Calculated properties

Zn3S2Se (space group R3m); HSE12s; mean electron effective mass: 0.19 electron masses
La4AsNSe2 (space group P2/m); r2SCAN+rVV10; states at the Fermi level: 0.37 per eV per atom
AgInGa (space group Pmmm); DFT-r2SCAN; field gradient Vzz (Ga): -6.76 ×10²¹ V/m²; field gradient's asymmetry (Ga): 0.45; quadrupole coupling size (Ga): 28.0 MHz; highest NQR line (Ga): 14.4 MHz
TaNb3Mn4 (space group P4/mmm); DFT-r2SCAN; states at Fermi level with spin-orbit coupling: 0.29 per eV per atom; cohesive energy with spin-orbit coupling: 4.96 eV/atom
Cs2AgGaF6 (space group Fm-3m); DFT-r2SCAN; field gradient Vzz (Cs): 0.00 ×10²¹ V/m²; field gradient Vzz (Ag): 0.00 ×10²¹ V/m²; field gradient Vzz (Ga): 0.00 ×10²¹ V/m²; field gradient Vzz (F): 10.7 ×10²¹ V/m²; field gradient's asymmetry (F): 0.00
Y2Ni5Si2 (space group P4/mmm); SevenNet-l3i5 (machine-learned potential); bulk modulus: 119 GPa
TaNi7 (space group Fm-3m), uniaxial strain ε = +3% along [110]; DFT (LDA); net magnetic moment: 0.0 μB per atom
CaAuC2 (space group Amm2), at the lattice parameters of CaNiC2; DFT-r2SCAN; density of states within about 0.2 eV of the Fermi level: 0.181 states/eV per atom; mean Fermi velocity: 6.013 10⁵ m/s; Drude plasma energy (mean over directions): 3.867 eV; resistivity times mean free path, ρλ (mean over directions): 21.55 10⁻¹⁶ Ω m²